{"formula": "orthorhombic Pb3ZnSTeSe2", "sg": "Amm2", "xc": "PET-OMAD-S (machine-learned potential)", "remark": "doubtful: the cell and its end members may not have kept one structure", "energy of mixing ΔE_mix (reference states: Pb3ZnSTe3 and Pb3ZnSSe3, both in space group Amm2) [meV per atom]": 28.86}
{"formula": "NbOCl2 (2L)", "xc": "r2SCAN+rVV10", "work of separation [J/m2]": 0.215, "interlayer shear stiffness [GPa/nm]": 23.3, "gap between the layers' outermost nuclei [Å]": 2.349}
{"formula": "monoclinic Y2Se3", "sg": "C2/m", "xc": "HSE06 hybrid DFT", "theoretical band-gap energy [eV]": 1.97}
{"formula": "CeGa3(BO3)4", "sg": "R32", "xc": "r2SCAN+U", "density-of-states mass of conduction electrons [mₑ]": 16, "effective density of states in the conduction band at 300 K [cm⁻³]": 1.5e+21, "energy separation to the next conduction band of the same spin [eV]": 0.00, "separation between the spin-up and spin-down conduction band minima [eV]": 0.80, "density of states effective mass of holes [mₑ]": 16, "Nv at 300 K [cm⁻³]": 1.7e+21}
{"formula": "SiMgON glass (33.2 at.% Si, 2.9 at.% Mg, 53 at.% O and 10.9 at.% N)", "xc": "r2SCAN+rVV10", "remark": "a learned potential made the glass", "harmonic cV at 500 K [J g⁻¹ K⁻¹]": 0.975, "harmonic cV at 600 K [J g⁻¹ K⁻¹]": 1.04}
{"formula": "tetragonal Hf2CoCuSn2", "sg": "I-42d", "case": "(111) surface plane, non-spin-polarized", "xc": "r2SCAN meta-GGA", "remark": "may be polar", "surface energy per unit area [J/m2]": 2.02}
{"formula": "triclinic BeInVF6", "sg": "P1", "xc": "r2SCAN+U+rVV10", "energy separation between the spin-up and spin-down valence band maxima [eV]": 0.27, "width of the fully spin-polarized energy window above the CBM [eV]": 1.27}
{"formula": "Pr(SO4)(OH)", "sg": "P21/c", "case": "at 300 K", "xc": "r2SCAN meta-GGA", "force from third-order IFCs as % of that from second-order IFCs at classical thermal displacements": 14}
{"formula": "tetragonal Ti3ZnGa2", "sg": "P4/mmm", "xc": "r2SCAN meta-GGA", "shear elastic modulus [GPa]": 73.4, "E-modulus [GPa]": 183, "transverse contraction ratio": 0.25, "density ρ [g cm⁻³]": 6.23, "bulk modulus B [GPa]": 122, "elastic anisotropy index Aᵁ": 0.91}
{"formula": "orthorhombic HfCo6Ga5", "sg": "Cmmm", "xc": "r2SCAN meta-GGA", "DOS at the Fermi level (SOC included) [per eV per atom]": 0.28}
{"formula": "NiCo2Ir2ZnGa2", "sg": "P4mm", "xc": "r2SCAN meta-GGA", "theoretical band-gap energy [eV]": 0.00}
{"formula": "tetragonal Au7CuAl2", "sg": "I4/mmm", "case": "(100) surface plane, thickness t = 8.3 Å", "xc": "WC", "work function [eV]": 4.69}
{"formula": "rhombohedral RbZn2NpCl8", "sg": "R-3", "xc": "r2SCAN+rVV10", "VB1–VB2 splitting in the spin channel of the VBM [eV]": 0.10, "absolute VBM↑–VBM↓ separation [eV]": 1.60}
{"formula": "rhombohedral Rb2CdSnBr6", "sg": "R3", "xc": "PET-MAD-S 1.6 (machine-learned potential)", "formation energy per atom [eV/atom]": -1.49}
{"formula": "InTaO4 (110)/Ca2Al2O5 (010) stack, fit 2", "xc": "r2SCAN+rVV10 with HSE06 band edges", "Ev(InTaO4) - Ev(Ca2Al2O5) [eV]": -1.28, "Ec(InTaO4) - Ec(Ca2Al2O5) [eV]": -1.21}
{"formula": "Sn2SeS3", "sg": "R-3m", "case": "-1.2% biaxial strain in the (0001) plane", "xc": "r2SCAN meta-GGA", "lowest Γ-point phonon frequency excluding acoustic modes (imaginary reported as negative) [cm-1]": 59.79}